Simulation summary

## La<sub>3</sub>ThPa<sub>2</sub>N<sub>6</sub> (C2/m)
r²SCAN results
mean Bader basin volume (La): 21.8 Å³
mean Bader basin volume (Th): 19.8 Å³
mean Bader basin volume (Pa): 17.4 Å³
mean Bader basin volume (N): 14.1 Å³

## C<sub>32</sub>H<sub>28</sub>F<sub>6</sub>N<sub>8</sub>O<sub>4</sub>Zn (P-1)
r2SCAN+rVV10 results
mean Bader basin volume (Zn): 9.0 Å³
mean Bader basin volume (C): 9.5 Å³
mean Bader basin volume (O): 17.7 Å³
mean Bader basin volume (N): 11.9 Å³
mean Bader basin volume (H): 6.3 Å³
mean Bader basin volume (F): 15.1 Å³

## LaYPSe (R3m)
r2SCAN+rVV10 results
mean Bader basin volume (La): 22.5 Å³
mean Bader basin volume (Y): 15.7 Å³
mean Bader basin volume (P): 31.0 Å³
mean Bader basin volume (Se): 32.6 Å³

## BaSrZnAs<sub>2</sub> (Cmc2<sub>1</sub>)
r2SCAN+rVV10 results
mean Bader basin volume (Ba): 30.1 Å³
mean Bader basin volume (Sr): 19.0 Å³
mean Bader basin volume (Zn): 17.7 Å³
mean Bader basin volume (As): 37.6 Å³

## Y<sub>5</sub>ScAl<sub>3</sub> (P-62m)
r²SCAN results
mean Bader basin volume (Y): 19.7 Å³
mean Bader basin volume (Sc): 18.0 Å³
mean Bader basin volume (Al): 38.6 Å³

## AgAu<sub>14</sub>Ge (Amm2)
r²SCAN results
mean Bader basin volume (Ag): 15.4 Å³
mean Bader basin volume (Au): 17.9 Å³
mean Bader basin volume (Ge): 15.3 Å³

## NaCuPS<sub>4</sub> (I4/mcm)
r²SCAN results
mean Bader basin volume (Na): 10.3 Å³
mean Bader basin volume (Cu): 15.5 Å³
mean Bader basin volume (P): 10.0 Å³
mean Bader basin volume (S): 30.2 Å³

## Li<sub>4</sub>CrSbO<sub>6</sub> (C2)
r2SCAN+U results
mean Bader basin volume (Li): 3.0 Å³
mean Bader basin volume (Cr): 7.6 Å³
mean Bader basin volume (Sb): 8.7 Å³
mean Bader basin volume (O): 13.6 Å³

## La<sub>2</sub>Au<sub>2</sub>Ga<sub>3</sub> (C2/m)
r²SCAN results
mean Bader basin volume (La): 22.5 Å³
mean Bader basin volume (Au): 26.3 Å³
mean Bader basin volume (Ga): 19.2 Å³

## CaIr2Ge2 (P4/nmm)
r²SCAN results
mean Bader basin volume (Ca): 13.0 Å³
mean Bader basin volume (Ir): 23.3 Å³
mean Bader basin volume (Ge): 15.2 Å³

## Mg<sub>2</sub>Zn<sub>6</sub>Ga (P-3m1)
r²SCAN results
mean Bader basin volume (Mg): 7.0 Å³
mean Bader basin volume (Zn): 18.3 Å³
mean Bader basin volume (Ga): 23.5 Å³

## C<sub>8</sub>H<sub>6</sub>N<sub>2</sub>O (P2<sub>1</sub>/c)
r2SCAN+rVV10 results
mean Bader basin volume (C): 10.4 Å³
mean Bader basin volume (H): 5.7 Å³
mean Bader basin volume (O): 15.2 Å³
mean Bader basin volume (N): 17.7 Å³

## NbPd2Pt (I4/mmm)
r²SCAN results
mean Bader basin volume (Nb): 12.5 Å³
mean Bader basin volume (Pd): 15.4 Å³
mean Bader basin volume (Pt): 18.2 Å³

## Ca<sub>7</sub>ZrN<sub>6</sub> (Ibam)
r²SCAN results
mean Bader basin volume (Ca): 14.0 Å³
mean Bader basin volume (Zr): 13.0 Å³
mean Bader basin volume (N): 21.9 Å³

## Bi<sub>2</sub>PdF<sub>8</sub> (C2/m)
r2SCAN+rVV10 results
mean Bader basin volume (Bi): 15.3 Å³
mean Bader basin volume (Pd): 15.1 Å³
mean Bader basin volume (F): 12.0 Å³

## C<sub>10</sub>H<sub>10</sub>BiBr<sub>5</sub>N<sub>2</sub> (P-1)
r2SCAN+rVV10 results
mean Bader basin volume (N): 13.3 Å³
mean Bader basin volume (H): 4.8 Å³
mean Bader basin volume (Bi): 22.1 Å³
mean Bader basin volume (C): 10.6 Å³
mean Bader basin volume (Br): 39.8 Å³